Ti5S2Se6Te2 (P3m1) by HSE06 (remark: doubtful: it includes the strain energy of another functional's geometry) -> E_f -1.22 eV atom⁻¹
Pb3Y2MoO9 (No. 164) by evGW0@r2SCAN -> calculated Eg^dir 3.178 eV
V2O5 (001)/Cs2O (0001) heterostructure by r2SCAN+rVV10 with HSE06 band edges -> hole barrier from the film into the substrate -2.17 eV, electron barrier from the substrate into the film -1.60 eV
Ag2GeSe2S (Cmc21), interstitial Co by the study of a defect (r2SCAN+rVV10, against HSE06's band edges) -> formation energy of the defect with the Fermi level at mid-gap, under growth conditions that favour it 1.52 eV, energy to form the interstitial from its elemental reservoir at a mid-gap Fermi level 0.84 eV
La3CrTi3O12 (No. 1) by r2SCAN+U -> average chromium spin moment with its induced spin polarisation included 3 μ_B
C10H6N2O2 (No. 2) by r2SCAN+rVV10 -> E_f -0.02 eV atom⁻¹
YTaN2 (No. 62) by r²SCAN -> plasma frequency 1.64 eV, root-mean-square Fermi velocity 3.76 ×10⁵ m/s, interconnect figure of merit ρλ 74.5 ×10⁻¹⁶ Ω m², minimum plasma frequency 1.32 eV, highest plasma frequency ωp in any direction 1.93 eV, product of bulk resistivity and mean free path (ρ0λ) along the optimal axis 60.1 ×10⁻¹⁶ Ω m²
gallium(III) phosphide (GaP), hydrogen–magnesium complex (H(i)–Mg(Ga)) by r²SCAN -> metastable charge-state transition level (−/2−) referenced to the VBM 1.04 eV
CrFe2Rh9 (P4/mmm) by r²SCAN -> total magnetic moment per atom 0.56 μB per atom
Ca2NiIr2 (No. 71) by r²SCAN -> resistivity–mean free path product along the worst axis 155 ×10⁻¹⁶ Ω m²
Ba2GaGeN (No. 11) by r2SCAN+rVV10 -> pressure shift rate of the highest-frequency vibrational mode 7.1 cm-1/GPa, γi of the highest-frequency mode 0.53, minimum phonon Gruneisen parameter with a low-frequency cutoff of 50 cm-1 0.0, elastic bulk modulus 45 GPa
Cs2TlScCl6 (No. 123) by LAK -> calculated VBM–CBM gap 0.00 eV
MgBeSn2P4 (No. 82) by PBEsol, with HSE06's band energies -> percentage of n-type resistivity due to acoustic-phonon scattering, rounded to the nearest 5% 5 %, electron momentum relaxation time 90 fs, electron mobility μe along the most favorable axis, from full electron–phonon matrix elements 620 cm²/Vs, magnitude of the Seebeck coefficient at an electron concentration of 10¹⁸ cm⁻³ in that model 350 μV K⁻¹, HSE06 electron DOS effective mass 0.49 m₀, ab-plane electron mobility μe for tetragonal, trigonal or hexagonal symmetry 620 cm²/Vs
CsGeF5 (No. 74) by r²SCAN -> DOS effective mass md* of the conduction band 0.69 m₀, effective conduction band density of states (300 K) 1.4e+19 cm^-3, energy separation to the next conduction band 2.40 eV, hole effective mass 9.3 m₀, mh* (DOS) 12 m₀, effective valence band density of states (300 K) 1e+21 cm^-3
Cu2CdSnTe4 (No. 121), +0.8% uniaxial strain along [001] by PBEsol -> average volume per atom 29.5 Å³ per atom
Al3Te2Se2 (No. 12) by PBEsol -> bulk modulus 53 GPa
Sc3Zr3RuBi2 (No. 189) by r²SCAN -> resistivity–mean free path product along the worst axis 28.3 ×10⁻¹⁶ Ω m²
Immm Rb2PtS2(001) on Pnma YAlO3(001) by r2SCAN+rVV10 with HSE06 band edges -> hole barrier from the film into the substrate 4.75 eV, electron barrier from the substrate into the film -0.191 eV
TiMnRh2 (No. 225) by r²SCAN -> electronic DOS at the Fermi energy 0.29 per eV per atom
Ni2PdAs (Cmcm) by r²SCAN -> PDOS(EF) of nickel 3d orbitals per eV per atom of Ni 0.54, PDOS(EF) of palladium 4d orbitals per eV per atom of Pd 0.22, PDOS(EF) of arsenic 4s orbitals per eV per atom of As 0.065, PDOS(EF) of arsenic 4p orbitals per eV per atom of As 0.28
NaLiO (No. 216) by SOGGA -> E_f -1.36 eV atom⁻¹
Sr2ZnAsN (No. 11) by r²SCAN (remark: without LO-TO splitting) -> highest phonon wavenumber at q = 0 (without LO–TO splitting) 600 cm⁻¹
LaNi3Ga2 (No. 191) by r²SCAN -> E_f -0.50 eV atom⁻¹
Nb2Mo5 (No. 12), +3% biaxial strain in the (001) plane, other dimensions held by HISS -> near-Fermi-level density of states (DOS, window half-width ≈ 0.2 eV) 0.407 states/eV per atom, strain energy 53.08 meV/atom, average in-plane normal stress (+ tensile, − compressive) 16.50 GPa
SiBCP (No. 156) by r²SCAN -> bulk modulus 191 GPa
In6Ga5Sn (No. 12) by r²SCAN -> plasma frequency 7.26 eV, root-mean-square Fermi velocity 10.7 ×10⁵ m/s, interconnect figure of merit ρλ 10.7 ×10⁻¹⁶ Ω m², minimum plasma frequency 6.73 eV, highest plasma frequency ωp in any direction 7.62 eV, product of bulk resistivity and mean free path (ρ0λ) along the optimal axis 9.85 ×10⁻¹⁶ Ω m²
PrYbS3 (No. 63), at 600 K by r²SCAN -> wavenumber below which modes carry 50% of the heat in a polycrystal with 100 nm grains 59 cm⁻¹, wavenumber below which modes carry 90% of the heat in a polycrystal with 100 nm grains 137 cm⁻¹
NaLiIrF6 (No. 163) by r2SCAN shifted to the HSE06 gap -> refractive index at 589 nm (E ⊥ c) 1.65, nc(589 nm) 1.61
Tl2HgGeTe4 (No. 121) by r2SCAN+rVV10 -> splitting of the top two valence bands 0.52 eV
antimony(III) sulfide (Sb2S3) (No. 11), (21-1) surface, Sb2S3 termination above Sb2S3 by r2SCAN+rVV10 -> scalar surface stress ½ Tr f (positive if tensile) -0.3 N/m
Sc2Co3Si (No. 194) by PBEsol+DMFT -> largest paramagnetic-state d-shell local moment at long times 0.177 μ_B, instantaneous d-shell moment (maximum over sites) 1.425 μ_B, quasiparticle mass enhancement 1/Z 1.341
Ba3SiO5 (112)/Ta3N5 (001) heterostructure by r2SCAN+rVV10 with HSE06 band edges -> hole barrier from the film into the substrate -0.870 eV, electron barrier from the substrate into the film 1.83 eV